Ga$_{4}$O$_{9}$Sr$_{3}$ in P-1, #2
functional: r2SCAN meta-GGA
mean phonon frequency (Sr): 136 cm-1
mean phonon frequency (Ga): 252 cm-1
mean phonon frequency (O): 432 cm-1

(010) Cd$_{2}$HgTe$_{3}$ surface in Cc, #9, film 20.7 angstroms in thickness
functional: Stillinger-Weber (force field)
surface energy: 0.50 J/m2

(0001) Bi$_{8}$Pd$_{3}$Pt surface in R-3, #148, film 11.7 angstroms in thickness
functional: DFT (PBEsol)
density of states within about 0.2 eV of the Fermi level: 0.467 states/eV per atom

BiCrGaO$_{6}$ in P4$_{2}$nm, #102, at 300 kelvin
functional: r2SCAN meta-GGA
median free path (heat carriers): 35 nm
median speed (heat carriers): 3.0 km/s
median lifetime (heat carriers): 9.4 ps

R-3m Bi2Se3(0001) on R-3m NaInS2(10-11)
functional: r²SCAN+rVV10 with HSE06 band edges
valence offset (film less substrate): 0.319 eV
conduction offset (film less substrate): -2.26 eV

Hf2VAl in P4/mmm
functional: r2SCAN meta-GGA
interband ε2 (0.5 eV): 36
interband ε2 (0.75 eV): 31
interband ε2 (1 eV): 22
interband ε2 (1.25 eV): 21
interband ε2 (1.5 eV): 23
interband ε2 (2 eV): 22

1T-S$_{2}$Zr, Zr$_{i}$, under the most favorable growth conditions for the defect
functional: r²SCAN+rVV10 with HSE06 band edges
remark: further charges may be stable
formation energy with Fermi level at valence band top (charge +4): -5.54 eV
formation energy with Fermi level at valence band top (charge +3): -3.88 eV
formation energy with Fermi level at valence band top (charge +2): -2.25 eV
formation energy with Fermi level at valence band top (charge +1): -0.66 eV

Ca(HSeO$_{3}$)$_{2}$·H$_{2}$O in P-1, #2, holes
functional: HSE06 with spin–orbit coupling
remark: The holes are so heavy that they may hop rather than move in bands, which the calculation assumes
Seebeck coefficient at 600 K (doping 1e+18 per cm³): 761 μV/K
Seebeck coefficient at 600 K (doping 1e+19 per cm³): 563 μV/K
Seebeck coefficient at 600 K (doping 1e+20 per cm³): 364 μV/K
Seebeck coefficient at 600 K (doping 1e+21 per cm³): 157 μV/K

Co$_{3}$Ni$_{2}$Pd in P-6m2, #187, -1.5% (11-20) biaxial strain, out-of-plane dimension fixed
functional: r2SCAN meta-GGA
lowest optical phonon at the zone centre (negative if imaginary): 68.91 cm⁻¹

Ca$_{2}$GaNi in R3m, #160
functional: r²SCAN+rVV10
colour CIELAB (L*): 81
colour CIELAB (a*): -1
colour CIELAB (b*): 1
colour CIELAB (C*): 2

K$_{3}$MoO$_{6}$Sr$_{2}$ in C2/m, #12
functional: r²SCAN+U shifted to the HSE06 gap
refractive index at 589 nm (nearly perpendicular to the ab plane): 1.97
refractive index at 589 nm (along b): 2.09
refractive index at 589 nm (at 5° from a): 2.18

Ge$_{4}$Ir$_{3}$PtSr$_{2}$ in P-4m2, #115
functional: r2SCAN meta-GGA
permittivity at 633 nm (ε1): -6.3
permittivity at 633 nm (ε2): 11

SSe$_{4}$Y$_{5}$ in I4/mmm, #139
functional: r2SCAN meta-GGA
field gradient Vzz (S): -2.04 ×10²¹ V/m²
field gradient's asymmetry (S): 0.00
quadrupole coupling size (S): 3.42 MHz
highest NQR line (S): 1.71 MHz

InLa$_{2}$Sn$_{8}$ in P4/mmm, #123
functional: r2SCAN meta-GGA
absorption of a small sphere in water (400 to 700 nm): 12 μm²/μm³
absorption of a small sphere in water (700 to 1350 nm): 2.7 μm²/μm³

Na$_{2}$Se$_{2}$ in P6$_{3}$/mmc, #194, at 300 kelvin
functional: r²SCAN+rVV10
cubic forces at classical thermal displacements percent of harmonic: 28
four phonon percent of heat carrying phonons scattering: 13
tunnelling percent of conductivity: 9

(010) F$_{2}$MnO surface in P2$_{1}$/c, #14, film 12.3 angstroms in thickness
functional: DFT (PBEsol)
magnetic moment: 1.00 μB/atom

B$_{2}$Ba$_{3}$O$_{12}$Ti$_{3}$ in P-62m, #189
functional: r2SCAN meta-GGA
gap slope with pressure: 19.5 meV/GPa
calculated gap slope with log volume: -2.94 eV
calculated least direct gap slope with log volume: -4.26 eV
hydrostatic bulk modulus: 151 GPa

Ba$_{3}$In$_{7}$Mg$_{2}$ in R-3m, #166
functional: r2SCAN meta-GGA
shear modulus: 24.8 GPa
Young's modulus: 61.1 GPa
Poisson ratio: 0.23
density: 5.93 g/cm³
hydrostatic bulk modulus: 38.2 GPa
universal anisotropy index: 0.03

(01-13) Ni$_{25}$Si$_{9}$ surface in P-3, #147, spin-restricted
functional: r2SCAN meta-GGA
surface energy: 2.32 J/m2

F$_{7}$ScSr$_{2}$ in P2$_{1}$/c, #14
functional: r2SCAN meta-GGA
shear modulus: 38 GPa
Young's modulus: 98 GPa

AuCs$_{5}$O$_{2}$Te in P4/mmm, #123
functional: GAM
lowest optical phonon at the zone centre (negative if imaginary): 23.79 cm⁻¹

FeMnPt$_{6}$ in P4/mmm, #123
functional: r2SCAN meta-GGA
resistivity times mean free path along worst axis: 10.6 ×10⁻¹⁶ Ω m²
spin polarisation of current: 35 %

GeK$_{2}$S$_{5}$Zr in Cmc2$_{1}$, #36
functional: r²SCAN+rVV10
calculated least direct gap: 1.14 eV

Cu$_{8}$Pt in I4/mmm, #139
functional: r2SCAN meta-GGA
bulk modulus: 175 GPa